## MnCoNiAl in P4mm
PBEsol results
unit cell volume (Z = 1): 46.08 Å³

## Ge2Bi2S5 in P-3m1
r2SCAN+rVV10 results
unit cell volume (9 atoms): 208.5 Å³

## Ca6ZrO8 in Fm-3m
HSE06 results
unit cell volume: 870.6 Å³
number of formula units Z: 4
volume per atom: 14.51 Å³

## Fe2CoPd in P4/mmm
PBEsol results
unit cell volume: 48.49 Å³
number of atoms in the cell: 4